SrC2O4·H2O (P-1) by r2SCAN => elastic stiffness C24 -0.5 GPa, elastic stiffness C25 5.7 GPa, elastic stiffness C26 3.5 GPa, elastic stiffness C34 -1.7 GPa, elastic stiffness C35 15.6 GPa, elastic stiffness C36 13.6 GPa
Ge1 Pb1 S4 Tl2 (P21/c, monoclinic) by r2SCAN+rVV10 => E_above_hull 0.0 meV per atom, atomisation energy per atom 3.58 eV atom⁻¹, density 6.44 g/cm^3, formation enthalpy with spin-orbit coupling -0.492 eV atom⁻¹ [lab value: density 6.38 g/cm³ (monoclinic, calculated from X-ray cell)]
N2 Te1 Th2 (I4/mmm, tetragonal) by r2SCAN => electric field gradient Vzz at the N site 0.74 10²¹ V/m², nitrogen quadrupole asymmetry parameter 0.00, quadrupole coupling constant (QCC) of ¹⁴N 0.367 MHz
rock-salt cesium hydride by PET-OMATPES (a learned potential that was trained on r2SCAN), at its own relaxed structure and not DFT's => heat of formation -0.27 eV atom⁻¹ [lab value: formation enthalpy -50 kJ/mol (cubic)]